Calculated properties

- Li2SrSnS4 (space group I-42m): r2SCAN meta-GGA bulk over shear modulus 1.89, longitudinal sound speed 4.67 km/s, transverse sound speed 2.60 km/s, mean sound speed 2.90 km/s, Debye temperature 306 K, minimum lattice thermal conductivity 0.69 W/(m K)
- C14H34B18CoOS4 (space group P1): r2SCAN+rVV10 bulk over shear modulus 1.79, longitudinal sound speed 3.85 km/s, transverse sound speed 2.18 km/s, mean sound speed 2.42 km/s, Debye temperature 342 K, minimum lattice thermal conductivity 1.0 W/(m K)
- MgFeGe (space group P4/nmm, #129): r2SCAN meta-GGA (remark: metallic, and in good metals electrons carry most of the heat) bulk over shear modulus 1.88, longitudinal sound speed 5.31 km/s, transverse sound speed 2.96 km/s, mean sound speed 3.30 km/s, Debye temperature 389 K, minimum lattice thermal conductivity 0.98 W/(m K)
- C12H14Cu3N16O6 (space group P-1, #2): r2SCAN+rVV10 bulk over shear modulus 1.96, longitudinal sound speed 3.66 km/s, transverse sound speed 2.02 km/s, mean sound speed 2.25 km/s, Debye temperature 307 K, minimum lattice thermal conductivity 0.90 W/(m K)
- CrNb4S8 (space group P6_3/mmc, #194): r2SCAN meta-GGA (remark: metallic, and in good metals electrons carry most of the heat) bulk over shear modulus 1.26, longitudinal sound speed 5.96 km/s, transverse sound speed 3.70 km/s, mean sound speed 4.08 km/s, Debye temperature 464 K, minimum lattice thermal conductivity 1.1 W/(m K)
- AsSeI (space group P2_1/c, #14): r2SCAN+rVV10 bulk over shear modulus 1.65, longitudinal sound speed 2.29 km/s, transverse sound speed 1.33 km/s, mean sound speed 1.47 km/s, Debye temperature 141 K, minimum lattice thermal conductivity 0.28 W/(m K)
- Sc2Ni7 (space group P63/mmc): r2SCAN meta-GGA (remark: metallic, and in good metals electrons carry most of the heat) bulk over shear modulus 2.24, longitudinal sound speed 6.12 km/s, transverse sound speed 3.24 km/s, mean sound speed 3.62 km/s, Debye temperature 462 K, minimum lattice thermal conductivity 1.3 W/(m K)
- BaYIn2 (space group P4/mmm, #123): r2SCAN meta-GGA (remark: metallic, and in good metals electrons carry most of the heat) bulk over shear modulus 2.16, longitudinal sound speed 3.28 km/s, transverse sound speed 1.76 km/s, mean sound speed 1.96 km/s, Debye temperature 184 K, minimum lattice thermal conductivity 0.38 W/(m K)
- CsK2 (space group P6_3/mmc, #194): r2SCAN meta-GGA (remark: metallic, and in good metals electrons carry most of the heat) bulk over shear modulus 2.15, longitudinal sound speed 1.87 km/s, transverse sound speed 1.00 km/s, mean sound speed 1.12 km/s, Debye temperature 74 K, minimum lattice thermal conductivity 0.11 W/(m K)
- ZrAu3 (space group Pmmn, #59): r2SCAN meta-GGA (remark: metallic, and in good metals electrons carry most of the heat) bulk over shear modulus 3.33, longitudinal sound speed 3.79 km/s, transverse sound speed 1.75 km/s, mean sound speed 1.98 km/s, Debye temperature 223 K, minimum lattice thermal conductivity 0.59 W/(m K)
- AgCrHfS4 (space group Cm, #8): r2SCAN meta-GGA bulk over shear modulus 2.66, longitudinal sound speed 3.79 km/s, transverse sound speed 1.90 km/s, mean sound speed 2.13 km/s, Debye temperature 232 K, minimum lattice thermal conductivity 0.57 W/(m K)
- FePdPt6 (space group P4/mmm, #123): r2SCAN meta-GGA (remark: metallic, and in good metals electrons carry most of the heat) bulk over shear modulus 2.98, longitudinal sound speed 4.39 km/s, transverse sound speed 2.11 km/s, mean sound speed 2.38 km/s, Debye temperature 288 K, minimum lattice thermal conductivity 0.79 W/(m K)